Computed values

hybrid DFT (HSE06) gives LaN3O3SrTa2 (#8) a volume of the conventional unit cell (20 atoms) of 264.4 Å³.
DFT (PBEsol) gives Hg2Zn3SeTe4 (Imm2) a unit cell volume of 587.3 Å³ and a number of formula units Z of 2.
PET-MAD-S 1.6 (machine-learned potential) gives Cd5S4Te (R3m) a unit cell volume (hexagonal axes) of 812.8 Å³, a number of formula units Z of 3 and a volume per atom of 27.09 Å³.
DFT (PBEsol) predicts that Ba3CaMg (#63) has a unit cell volume (20 atoms) of 942.5 Å³.
DFT (r2SCAN) predicts that FrNaS (Cmcm) has a conventional cell volume of 444.9 Å³ and a number of atoms in the cell of 12.
DFT (r2SCAN) gives CaGaLiN2 (#14) a cell volume of 234.2 Å³ and a number of formula units Z of 4.
DFT (PBE) gives SnTa (#194) a conventional cell volume (8 atoms) of 216.4 Å³.
BEEF-vdW predicts that AlOY3 (#221) has a volume of the unit cell of 106.3 Å³, a number of formula units Z of 1 and a volume per atom of 21.25 Å³.